First-principles data

DFT-LDA run on MgIn2Se4 [P-42m] finished: average electron effective mass = 0.12 mₑ
r2SCAN+U run on VBO3 [P21/m] finished: average electron effective mass = 6.70 mₑ
WC run on CaV2O6 [C2/c] finished: average electron effective mass = 2.45 mₑ
r2SCAN+U run on MnBaSi3O9 [P-6c2] finished: average electron effective mass = 48.00 mₑ
r2SCAN+U+rVV10 run on MnRb3Br5 [I4/mcm] finished: average electron effective mass = 0.93 mₑ
r2SCAN meta-GGA run on Ag2CuAsO4 [P1] finished: average electron effective mass = 0.93 mₑ
HSE06 hybrid DFT run on Nb6PbO16 [Amm2] (remark: doubtful) finished: average electron effective mass = 0.62 mₑ
r2SCAN+rVV10 run on InTl2Br3 [R-3c] finished: average electron effective mass = 0.35 mₑ
DFT-LDA run on C16H10ZnN4O2 [P-1] (remark: doubtful) finished: average electron effective mass = 4.50 mₑ
r2SCAN meta-GGA run on RbTa3O12Te2 [Pbcm] finished: average electron effective mass = 1.50 mₑ
r2SCAN meta-GGA run on LaAc4N5 [I4] finished: average electron effective mass = 0.34 mₑ
GGA-PBEsol run on AgCd2GaSe4 [Fmm2] finished: average electron effective mass = 0.04 mₑ
GGA-PBEsol run on NbGaBa2O6 [P4/mmm] (remark: doubtful) finished: average electron effective mass = 0.41 mₑ
r2SCAN meta-GGA run on CsRb2TcO4 [I-4] finished: average electron effective mass = 1.62 mₑ
r2SCAN meta-GGA run on TaAmNaKO5 [P4/nmm] finished: average electron effective mass = 11.00 mₑ
r2SCAN+rVV10 run on Cu2Mg2Sr3Sb4 [P-3m1] finished: average electron effective mass = 0.49 mₑ
GGA-PBEsol run on RbKCuP [P21/m] finished: average electron effective mass = 0.38 mₑ
r2SCAN meta-GGA run on NbBiSrO6 [P-31c] finished: average electron effective mass = 0.77 mₑ
r2SCAN meta-GGA run on Nb3TiLaBa4O15 [P3m1] finished: average electron effective mass = 2.60 mₑ
MVS run on PbSrNa2I6 [R3] finished: average electron effective mass = 1.41 mₑ
HSE06 hybrid DFT run on CdHg2Se3 [Cmc21] finished: average electron effective mass = 0.04 mₑ
r2SCAN+U+rVV10 run on Ti2I3Cl3 [Amm2] finished: average electron effective mass = 6.20 mₑ
GGA-PBEsol run on V2LuYO8 [I-4m2] finished: average electron effective mass = 1.10 mₑ
r2SCAN+rVV10 run on KSiSe3 [P-1] finished: average electron effective mass = 0.86 mₑ
r2SCAN+rVV10 run on Mg2K3Br7 [Cmmm] finished: average electron effective mass = 0.40 mₑ
r2SCAN meta-GGA run on K3Tl(SeO4)2 [P-3m1] finished: average electron effective mass = 0.57 mₑ
r2SCAN+rVV10 run on ScLaRb2Se4 [P2/m] finished: average electron effective mass = 0.77 mₑ
revTPSS run on tetragonal AuCsBr3 perovskite finished: average electron effective mass = 0.18 mₑ
r2SCAN meta-GGA run on double perovskite WMgGdNaO6 finished: average electron effective mass = 3.30 mₑ
r2SCAN meta-GGA run on Na2HAsO4 [P2_1] finished: average electron effective mass = 0.50 mₑ
r2SCAN meta-GGA run on Sr2MgRhO6 [I4/m] finished: average electron effective mass = 0.74 mₑ
r2SCAN, without spin-orbit coupling, over all directions run on PbTi2O6 [C2/m] finished: average electron effective mass = 0.71 mₑ